formula & space group & functional & cell volume (16 atoms) [Å³] \\
\hline
Ni3Al5 & C2/m & EAM (force field) & 205.4 \\